NdTeCl (space group P4/nmm) by r²SCAN+rVV10 => rms displacement along one axis at 298 K (Nd) 0.087 Å, rms displacement along one axis at 298 K (Te) 0.089 Å, rms displacement along one axis at 298 K (Cl) 0.096 Å
Sr2InGaO5 (space group Cmc21) by r²SCAN => rms displacement along one axis at 298 K (Sr) 0.079 Å, rms displacement along one axis at 298 K (In) 0.068 Å, rms displacement along one axis at 298 K (Ga) 0.069 Å, rms displacement along one axis at 298 K (O) 0.083 Å
Li6GeBr8 (space group Fm-3m) by r²SCAN => rms displacement along one axis at 298 K (Li) 0.204 Å, rms displacement along one axis at 298 K (Ge) 0.133 Å, rms displacement along one axis at 298 K (Br) 0.136 Å
YFeSi (space group P4/nmm) by r²SCAN => rms displacement along one axis at 298 K (Y) 0.074 Å, rms displacement along one axis at 298 K (Fe) 0.081 Å, rms displacement along one axis at 298 K (Si) 0.080 Å
Sr2OI2 (space group Ibam) by r²SCAN+rVV10 => rms displacement along one axis at 298 K (Sr) 0.132 Å, rms displacement along one axis at 298 K (O) 0.124 Å, rms displacement along one axis at 298 K (I) 0.147 Å
Ca2PtGe3 (space group P6/mmm) by r²SCAN => rms displacement along one axis at 298 K (Ca) 0.102 Å, rms displacement along one axis at 298 K (Pt) 0.086 Å, rms displacement along one axis at 298 K (Ge) 0.095 Å
Ag3TiF7 (space group R3m) by r²SCAN => rms displacement along one axis at 298 K (Ag) 0.122 Å, rms displacement along one axis at 298 K (Ti) 0.094 Å, rms displacement along one axis at 298 K (F) 0.134 Å
Sr2ZrO4 (space group Pbam) by r²SCAN => rms displacement along one axis at 298 K (Sr) 0.076 Å, rms displacement along one axis at 298 K (Zr) 0.067 Å, rms displacement along one axis at 298 K (O) 0.079 Å
SrMnO2I (space group Cmcm) by r²SCAN+U => rms displacement along one axis at 298 K (Sr) 0.098 Å, rms displacement along one axis at 298 K (Mn) 0.096 Å, rms displacement along one axis at 298 K (O) 0.100 Å, rms displacement along one axis at 298 K (I) 0.122 Å
CsCl-type FeCo by r²SCAN => rms displacement along one axis at 298 K (Fe) 0.057 Å, rms displacement along one axis at 298 K (Co) 0.056 Å
PtCrSbO6 (space group P4_2nm) by r²SCAN+U => rms displacement along one axis at 298 K (Pt) 0.044 Å, rms displacement along one axis at 298 K (Cr) 0.052 Å, rms displacement along one axis at 298 K (Sb) 0.048 Å, rms displacement along one axis at 298 K (O) 0.073 Å
EuCoOS (space group P6_3mc) by r²SCAN => rms displacement along one axis at 298 K (Eu) 0.088 Å, rms displacement along one axis at 298 K (Co) 0.090 Å, rms displacement along one axis at 298 K (O) 0.091 Å, rms displacement along one axis at 298 K (S) 0.087 Å
Zn2(TeO3)F2 (space group Pnma) by r²SCAN => rms displacement along one axis at 298 K (Zn) 0.085 Å, rms displacement along one axis at 298 K (Te) 0.076 Å, rms displacement along one axis at 298 K (O) 0.096 Å, rms displacement along one axis at 298 K (F) 0.104 Å
TmAsS (space group Pnma) by r²SCAN => rms displacement along one axis at 298 K (Tm) 0.073 Å, rms displacement along one axis at 298 K (As) 0.077 Å, rms displacement along one axis at 298 K (S) 0.073 Å
Sr6Sb2AsP (space group P2_1/c) by r²SCAN+rVV10 => rms displacement along one axis at 298 K (Sr) 0.137 Å, rms displacement along one axis at 298 K (Sb) 0.135 Å, rms displacement along one axis at 298 K (As) 0.109 Å, rms displacement along one axis at 298 K (P) 0.108 Å
KLi3B4O8 (space group R-3) by r²SCAN => rms displacement along one axis at 298 K (K) 0.123 Å, rms displacement along one axis at 298 K (Li) 0.118 Å, rms displacement along one axis at 298 K (B) 0.079 Å, rms displacement along one axis at 298 K (O) 0.089 Å
TbS (terbium monosulfide) (space group Fm-3m) by r²SCAN => rms displacement along one axis at 298 K (Tb) 0.084 Å, rms displacement along one axis at 298 K (S) 0.078 Å
Li2U3O7(PO4)2 (space group I4_1/amd) by r²SCAN => rms displacement along one axis at 298 K (Li) 0.149 Å, rms displacement along one axis at 298 K (U) 0.081 Å, rms displacement along one axis at 298 K (P) 0.081 Å, rms displacement along one axis at 298 K (O) 0.125 Å
alpha-titanium nitride bromide (space group Pmmn) by r²SCAN+rVV10 => rms displacement along one axis at 298 K (Ti) 0.081 Å, rms displacement along one axis at 298 K (N) 0.083 Å, rms displacement along one axis at 298 K (Br) 0.118 Å
ZrRuIrGa (space group F-43m) by r²SCAN => rms displacement along one axis at 298 K (Zr) 0.056 Å, rms displacement along one axis at 298 K (Ru) 0.058 Å, rms displacement along one axis at 298 K (Ir) 0.057 Å, rms displacement along one axis at 298 K (Ga) 0.069 Å
AuAlTe (space group C2/m) by r²SCAN+rVV10 => rms displacement along one axis at 298 K (Au) 0.115 Å, rms displacement along one axis at 298 K (Al) 0.115 Å, rms displacement along one axis at 298 K (Te) 0.113 Å
Fe3Al2Si4 (space group Cmcm) by r²SCAN => rms displacement along one axis at 298 K (Fe) 0.055 Å, rms displacement along one axis at 298 K (Al) 0.069 Å, rms displacement along one axis at 298 K (Si) 0.067 Å
Gd3SbO7 (space group Cmcm) by r²SCAN => rms displacement along one axis at 298 K (Gd) 0.074 Å, rms displacement along one axis at 298 K (Sb) 0.051 Å, rms displacement along one axis at 298 K (O) 0.085 Å
Ba2LaPaO6 (space group P21/c) by r²SCAN => rms displacement along one axis at 298 K (Ba) 0.096 Å, rms displacement along one axis at 298 K (La) 0.073 Å, rms displacement along one axis at 298 K (Pa) 0.062 Å, rms displacement along one axis at 298 K (O) 0.115 Å